Simulation summary

crystal, symmetry, system, method, remark, result
BaLa₂MgO₅, Immm, positive charge carriers (holes), HSE06+SOC, -, 600 K Seebeck coefficient when doped to 1e+18 carriers per cubic centimeter 789 μV K⁻¹; 600 K Seebeck coefficient when doped to 1e+19 carriers per cubic centimeter 591 μV K⁻¹; 600 K Seebeck coefficient when doped to 1e+20 carriers per cubic centimeter 393 μV K⁻¹; 600 K Seebeck coefficient when doped to 1e+21 carriers per cubic centimeter 200 μV K⁻¹
Sr₃InRhO₆, R3̄c, conduction electrons, HSE06+SOC, -, 600 K Seebeck coefficient when doped to 1e+18 carriers per cubic centimeter -474 μV K⁻¹; 600 K Seebeck coefficient when doped to 1e+19 carriers per cubic centimeter -279 μV K⁻¹; 600 K Seebeck coefficient when doped to 1e+20 carriers per cubic centimeter -112 μV K⁻¹
SrTeO₃·H₂O, P2₁/c, positive charge carriers (holes), HSE06+SOC, "The holes are so heavy that they may hop rather than move in bands, which the calculation assumes", 600 K Seebeck coefficient when doped to 1e+18 carriers per cubic centimeter 753 μV K⁻¹; 600 K Seebeck coefficient when doped to 1e+19 carriers per cubic centimeter 555 μV K⁻¹; 600 K Seebeck coefficient when doped to 1e+20 carriers per cubic centimeter 357 μV K⁻¹; 600 K Seebeck coefficient when doped to 1e+21 carriers per cubic centimeter 164 μV K⁻¹
TlAgSe, Pnma, conduction electrons, r2SCAN+SOC, "The undoped crystal's own electrons and holes change the coefficient by 10 μV/K or more up to 10¹⁹ per cm³ at 900 K, and the second set's often at heavier doping and lower temperature too. Those values hang on the gap, and on giving electrons and holes the same relaxation time. r2SCAN usually makes a gap too narrow. HSE06 gives these bands a gap of 0.99 eV", 600 K Seebeck coefficient when doped to 1e+18 carriers per cubic centimeter -550 μV K⁻¹; 600 K Seebeck coefficient when doped to 1e+19 carriers per cubic centimeter -356 μV K⁻¹; 600 K Seebeck coefficient when doped to 1e+20 carriers per cubic centimeter -180 μV K⁻¹; 600 K Seebeck coefficient when doped to 1e+21 carriers per cubic centimeter -80 μV K⁻¹
SrCuSbOSe₂, P2₁/m, positive charge carriers (holes), r2SCAN+SOC, "The undoped crystal's own electrons and holes change the coefficient by 10 μV/K or more up to 10¹⁸ per cm³ at 900 K, and the second set's often at heavier doping and lower temperature too. Those values hang on the gap, and on giving electrons and holes the same relaxation time. r2SCAN usually makes a gap too narrow. HSE06 gives these bands a gap of 1.78 eV", 600 K Seebeck coefficient when doped to 1e+18 carriers per cubic centimeter 769 μV K⁻¹; 600 K Seebeck coefficient when doped to 1e+19 carriers per cubic centimeter 571 μV K⁻¹; 600 K Seebeck coefficient when doped to 1e+20 carriers per cubic centimeter 373 μV K⁻¹; 600 K Seebeck coefficient when doped to 1e+21 carriers per cubic centimeter 178 μV K⁻¹
SrRh₂Ge₂, I4/mmm, positive charge carriers (holes), r2SCAN+SOC, "The undoped crystal's own electrons and holes change the coefficient by 10 μV/K or more up to 10²¹ per cm³ at 300 K, up to 10²¹ at 600 K and up to 10²¹ at 900 K, and the second set's often at heavier doping and lower temperature too. Those values, of which some even have their sign reversed, hang on the overlap, and on giving electrons and holes the same relaxation time", 600 K Seebeck coefficient when doped to 1e+18 carriers per cubic centimeter -2 μV K⁻¹; 600 K Seebeck coefficient when doped to 1e+19 carriers per cubic centimeter -2 μV K⁻¹; 600 K Seebeck coefficient when doped to 1e+20 carriers per cubic centimeter -2 μV K⁻¹; 600 K Seebeck coefficient when doped to 1e+21 carriers per cubic centimeter -3 μV K⁻¹
AuCdSb, F-43m, holes, HSE06+SOC, -, 600 K Seebeck coefficient when doped to 1e+18 carriers per cubic centimeter 6 μV K⁻¹; 600 K Seebeck coefficient when doped to 1e+19 carriers per cubic centimeter 6 μV K⁻¹; 600 K Seebeck coefficient when doped to 1e+20 carriers per cubic centimeter 6 μV K⁻¹; 600 K Seebeck coefficient when doped to 1e+21 carriers per cubic centimeter 7 μV K⁻¹
PtIn₈O₈, Fm3̄m, conduction electrons, r2SCAN+SOC, -, 600 K Seebeck coefficient when doped to 1e+18 carriers per cubic centimeter -330 μV K⁻¹; 600 K Seebeck coefficient when doped to 1e+19 carriers per cubic centimeter -152 μV K⁻¹; 600 K Seebeck coefficient when doped to 1e+20 carriers per cubic centimeter -48 μV K⁻¹